r2SCAN run on monoclinic Y6C3Se2S (No. 12), under biaxial strain of +0.5% in the (001) plane finished: lowest optical phonon at the zone centre (negative if imaginary) = 120.1 cm⁻¹
PBEsol run on tetragonal AuCd2AlSe4 (No. 121), in the AgCd2AlSe4 lattice finished: lowest optical phonon at the zone centre (negative if imaginary) = 11.48 cm⁻¹
PBEsol run on In5N2P2As (R3m), +2.4% biaxial strain in the (0001) plane, other dimensions held finished: lowest optical phonon at the zone centre (negative if imaginary) = 34.40 cm⁻¹
PET-OMAD-S+D3(BJ) (machine-learned potential) run on tetragonal SrAg2Se2 (No. 139) finished: lowest optical phonon at the zone centre (negative if imaginary) = 58.93 cm⁻¹
HISS run on tetragonal LuCo2Ge2 (No. 139) finished: lowest optical phonon at the zone centre (negative if imaginary) = 111.8 cm⁻¹
HSE06 run on MoPt2-type VNi2, +3% [001] uniaxial strain finished: lowest optical phonon at the zone centre (negative if imaginary) = 187.3 cm⁻¹
PBEsol run on MgAgZn2 (I-4m2) finished: lowest optical phonon at the zone centre (negative if imaginary) = 105.1 cm⁻¹
r2SCAN run on orthorhombic CaLaPd (No. 63) finished: lowest optical phonon at the zone centre (negative if imaginary) = 43.61 cm⁻¹
PBEsol run on tetragonal In8As7Sb (No. 115) finished: lowest optical phonon at the zone centre (negative if imaginary) = 43.08 cm⁻¹
PET-MAD-S 1.6 (machine-learned potential) run on orthorhombic Ca3SiO (No. 74) finished: lowest optical phonon at the zone centre (negative if imaginary) = -29.38 cm⁻¹
r²SCAN+rVV10 run on hexagonal NbWS2Te2 (No. 187), in the TiWS2Te2 lattice finished: lowest optical phonon at the zone centre (negative if imaginary) = 27.41 cm⁻¹
HSE06 run on trigonal Zr2Se (No. 164), in the Zr2S lattice finished: lowest optical phonon at the zone centre (negative if imaginary) = 154.7 cm⁻¹
r²SCAN+D3(BJ) run on C7H7NO3S (P-1), at 2 GPa finished: lowest optical phonon at the zone centre (negative if imaginary) = 57.08 cm⁻¹
r2SCAN run on trigonal In5AlP6 (No. 156) finished: lowest optical phonon at the zone centre (negative if imaginary) = 36.46 cm⁻¹, mean lattice thermal conductivity at 300 K = 36.68 W/(m K), lattice thermal conductivity across the c axis at 300 K = 41.37 W/(m K), mean lattice thermal conductivity at 300 K with a single isotope of each element = 36.88 W/(m K)
SevenNet-0 (machine-learned potential) run on MnRuNiAl (F-43m), +2.25% uniaxial strain along [001], other dimensions held finished: lowest optical phonon at the zone centre (negative if imaginary) = 119.2 cm⁻¹
r2SCAN run on orthorhombic SnGeSi6 (No. 25), sheared by +4.5% between the [010] and [001] axes finished: lowest optical phonon at the zone centre (negative if imaginary) = 77.14 cm⁻¹